Calculated properties

YAg2Sn2 intermetallic in #129 | r²SCAN | E_above_hull 112 meV atom⁻¹ | atomisation energy per atom 3.56 eV atom⁻¹ | DOS(E_F) 0.30 per eV per atom | unrenormalised electronic heat capacity coefficient 3.55 mJ/(mol K²) | density 7.63 g/cm^3 | energy of formation including the spin-orbit interaction -0.289 eV atom⁻¹
YCu4Ge2 (yttrium copper germanide) in #65 | r²SCAN | E_above_hull 57 meV atom⁻¹ | atomisation energy per atom 4.26 eV atom⁻¹ | DOS(E_F) 0.27 per eV per atom | unrenormalised electronic heat capacity coefficient 4.48 mJ/(mol K²) | density 7.59 g/cm^3
Ta2VMn3 intermetallic in #123 | r²SCAN | E_above_hull 68 meV atom⁻¹ | atomisation energy per atom 5.14 eV atom⁻¹ | DOS(E_F) 0.24 per eV per atom | unrenormalised electronic heat capacity coefficient 3.36 mJ/(mol K²) | density 11.99 g/cm^3 | energy of formation including the spin-orbit interaction -0.106 eV atom⁻¹
Zr2Pd9Te (zirconium palladium telluride) in #123 | r²SCAN | E_above_hull 29 meV atom⁻¹ | atomisation energy per atom 4.85 eV atom⁻¹ | DOS(E_F) 0.47 per eV per atom | unrenormalised electronic heat capacity coefficient 13.4 mJ/(mol K²) | density 10.75 g/cm^3 | energy of formation including the spin-orbit interaction -0.634 eV atom⁻¹
cubic double perovskite ReCrSr2O6 | r2SCAN+U | E_above_hull 0.0 meV atom⁻¹ | DOS(E_F) 0.26 per eV per atom | unrenormalised electronic heat capacity coefficient 6.1 mJ/(mol K²) | density 7.08 g/cm^3 | energy of formation including the spin-orbit interaction -2.647 eV atom⁻¹
Ni5ZnAl4 intermetallic in #123 | r²SCAN | E_above_hull 1 meV atom⁻¹ | atomisation energy per atom 4.50 eV atom⁻¹ | DOS(E_F) 0.42 per eV per atom | unrenormalised electronic heat capacity coefficient 10.0 mJ/(mol K²) | density 6.62 g/cm^3
Rh3Bi2Te2 in C2/m | r2SCAN+rVV10 | E_above_hull 82 meV atom⁻¹ | atomisation energy per atom 4.23 eV atom⁻¹ | DOS(E_F) 0.53 per eV per atom | unrenormalised electronic heat capacity coefficient 8.75 mJ/(mol K²) | density 10 g/cm^3 | energy of formation including the spin-orbit interaction -0.242 eV atom⁻¹
TiCuAl2 intermetallic in #123 | r²SCAN | E_above_hull 0.0 meV atom⁻¹ | atomisation energy per atom 4.35 eV atom⁻¹ | DOS(E_F) 0.43 per eV per atom | unrenormalised electronic heat capacity coefficient 4.04 mJ/(mol K²) | density 4.75 g/cm^3
Mn2Sr3O5Cl2 in #139 | r2SCAN+U | E_above_hull 1 meV atom⁻¹ | DOS(E_F) 0.18 per eV per atom | unrenormalised electronic heat capacity coefficient 5.2 mJ/(mol K²) | density 4.67 g/cm^3
RhGeS3 in #11 | r2SCAN+rVV10 | E_above_hull 71 meV atom⁻¹ | atomisation energy per atom 4.28 eV atom⁻¹ | DOS(E_F) 0.33 per eV per atom | unrenormalised electronic heat capacity coefficient 3.90 mJ/(mol K²) | density 4.92 g/cm^3
BaPtGa3 intermetallic in #107 | r²SCAN | E_above_hull 8 meV atom⁻¹ | atomisation energy per atom 3.95 eV atom⁻¹ | DOS(E_F) 0.46 per eV per atom | unrenormalised electronic heat capacity coefficient 5.35 mJ/(mol K²) | density 8.24 g/cm^3 | energy of formation including the spin-orbit interaction -0.695 eV atom⁻¹
BaAl2Si2 (barium aluminum silicide) in #139 | r²SCAN | E_above_hull 12 meV atom⁻¹ | atomisation energy per atom 4.07 eV atom⁻¹ | DOS(E_F) 0.19 per eV per atom | unrenormalised electronic heat capacity coefficient 2.20 mJ/(mol K²) | density 3.57 g/cm^3